First-principles data

Hf₄VS₈Se₂ (space group Cm, no. 8), 2D form, 2 layers thick; rVV10 (remark: doubtful: the reference from which the result counts may be unsound); work function φ 5.97 eV
Y4Pt2In5 (space group P2/m); DFT-r2SCAN; total DOS at the Fermi energy calculated with SOC 0.56 per eV per atom
CaSc₃Cu₈ (space group P3m1, no. 156); DFT-r2SCAN; formation energy -0.17 eV per atom
C15H14O2 (space group P-1); r2SCAN+rVV10; ⟨V_Bader⟩(C) 10.1 Å³; ⟨V_Bader⟩(H) 6.2 Å³; ⟨V_Bader⟩(O) 16.6 Å³
Tc2O3Cl4 (space group C2/m); r2SCAN+rVV10; ⟨V_Bader⟩(Tc) 10.7 Å³; ⟨V_Bader⟩(O) 13.3 Å³; ⟨V_Bader⟩(Cl) 29.5 Å³
H-type lanthanum pyrosilicate, ε_[010] = +0.8%, uniaxial; DFT-r2SCAN; maximum first-shell bond length around oxygen 1.670 Å; mean ε_trans -0.117 %
Rb₂TlNpS₄ (space group P2/m, no. 10); r2SCAN+rVV10; average volume per atom 29.1 Å³ per atom
RuZnGaAl (space group F-43m, no. 216); HSE03; calculated bandgap 0.00 eV
Hf2Ir5Ge (space group Pbam); DFT-r2SCAN; formation energy -0.85 eV per atom
Mg2CdZnS4 (space group P3m1), P3m1 order with 10% unlike pairs; DFT-HSE06; average volume per atom 22.6 Å³ per atom
SrZnMn(PO₄)₂ (space group P-1, no. 2); r2SCAN+U; occupation n_3d per Zn atom 9.9; VBM-referenced center of mass of the occupied Zn 3d partial DOS -5.24 eV; occupation n_3d per Mn atom 5.2; VBM-referenced center of mass of the occupied Mn 3d partial DOS -2.05 eV; occupation n_3p per P atom 1.0; VBM-referenced center of mass of the occupied P 3p partial DOS -5.94 eV
Mg₃Nb₂O₈ (space group C2/m, no. 12); r2SCAN with spin–orbit coupling; VB spin splitting 0.00 meV; valence-band spin-splitting strength α_v 0.00 eV Å; conduction-band spin splitting 0.00 meV; spin-splitting coefficient α for conduction electrons 0.00 eV Å
CaZnAs (space group C2/m, no. 12), (010)-oriented surface, 4.2 Å thick film; DFT (LDA); CBM depth below vacuum 3.01 eV
ordered PtS₁.₅Se₀.₅ (space group C2/m, no. 12), 2D form, 2 layers thick; SevenNet-0+D3(BJ) (machine-learned potential); cleavage energy 0.63 J m-2
AuBi₂As (space group R-3m, no. 166); r2SCAN+rVV10; occupation n_5d per Au atom 9.6; normalized first moment of the occupied Au 5d projected density of states about E_F -4.82 eV; occupation n_6s per Bi atom 1.9; normalized first moment of the occupied Bi 6s projected density of states about E_F -10.98 eV; occupation n_6p per Bi atom 3.0; normalized first moment of the occupied Bi 6p projected density of states about E_F -3.39 eV
CeNiZn (space group P-62m, no. 189); DFT-r2SCAN (remark: metallic, and in good metals electrons carry most of the heat); bulk modulus divided by modulus of rigidity 2.77; longitudinal sound velocity v_L 3.97 km s⁻¹; transverse acoustic velocity 1.96 km s⁻¹; Debye-averaged speed of sound 2.20 km s⁻¹; Debye temperature (Θ_D) 250 K; amorphous limit of the lattice thermal conductivity 0.64 W/mK
gadolinium disilicate (space group P4₁2₁2, no. 92); DFT-r2SCAN; electron density-of-states effective mass 28 mₑ; effective density of states in the conduction band at room temperature 3.7e+21 cm⁻³; energy difference from the first conduction band to the next with the same spin 0.00 eV; m_h* 3.8 mₑ; DOS effective mass m*_DOS (holes) 7.7 mₑ; N_v at room temperature 5.4e+20 cm⁻³
Pr4SnBi2 (space group I-42d), (301) surface; r2SCAN+rVV10; surface energy 1.00 J m-2
Tl₅AuCl₄ (space group I4/m, no. 87); r2SCAN+rVV10; shortest Tl–Au bond length 2.98 Å; shortest Tl–Cl bond length 3.10 Å
CeNbO₄I (space group C2/m, no. 12); DFT-HSE06; calculated bandgap 0.00 eV
Zn₄InGaO₇ (space group P6₃/mmc, no. 194), conduction electrons; r2SCAN with spin–orbit coupling; S (300 K, doping 1e+18 cm⁻³) -324 uV/K; S (300 K, doping 1e+19 cm⁻³) -123 uV/K
GdP₅ (space group P2₁/m, no. 11), calculated at 600 K; DFT-r2SCAN; κ_L along a 2.6 W/mK; κ_ph ∥ b 4.2 W/mK; lattice part of the thermal conductivity along c 3.6 W/mK
tetragonal spinel cupric chromite; r2SCAN+U; elastic stiffness C11 344 GPa; elastic stiffness C12 152 GPa; elastic stiffness C13 139 GPa; elastic stiffness C33 209 GPa; elastic stiffness C44 89.4 GPa; elastic stiffness C66 88.8 GPa
RbInGeBr₆ (space group P312, no. 149); MS0; calculated bandgap 2.57 eV
SrZn2 (space group I41/amd); DFT-r2SCAN; elastic stiffness C11 41.2 GPa; elastic stiffness C12 37.3 GPa; elastic stiffness C13 38.4 GPa; elastic stiffness C33 54.0 GPa; elastic stiffness C44 16.0 GPa; elastic stiffness C66 18.3 GPa
NaSrMnBr₅ (space group C2/c, no. 15); r2SCAN+U+rVV10; magnetization M 0.00 μB/atom
YNi₅Si₂ (space group Immm, no. 71); DFT-r2SCAN; compression modulus 165 GPa
BaIn₂P₂ (space group P2₁/m, no. 11); r2SCAN+rVV10; elastic stiffness C44 21.0 GPa; elastic stiffness C55 24.7 GPa; elastic stiffness C66 49.4 GPa; elastic stiffness C15 -9.0 GPa; elastic stiffness C25 -2.5 GPa; elastic stiffness C35 -14.1 GPa
ScTaCo₂Sb₂ (space group Pmn2₁, no. 31), conduction electrons; r2SCAN with spin–orbit coupling (remark: The undoped crystal's own electrons and holes change the coefficient by 10 μV/K or more up to 10¹⁹ per cm³ at 900 K, and the second set's often at heavier doping and lower temperature too. Those values hang on the gap, and on giving electrons and holes the same relaxation time. HSE06 gives these bands a gap of 1.21 eV); S (600 K, doping 1e+18 cm⁻³) -734 uV/K; S (600 K, doping 1e+19 cm⁻³) -537 uV/K; S (600 K, doping 1e+20 cm⁻³) -341 uV/K; S (600 K, doping 1e+21 cm⁻³) -158 uV/K
CoSn (space group C2/m, no. 12); DFT-r2SCAN; average volume per atom 16.1 Å³ per atom
Na₂AlH₅ (space group P4/mmm, no. 123); SevenNet-l3i5 (machine-learned potential); average volume per atom 12.1 Å³ per atom
Al₂AmSi₂O₈ (space group P-3c1, no. 165); DFT-r2SCAN; electron band mass 0.45 mₑ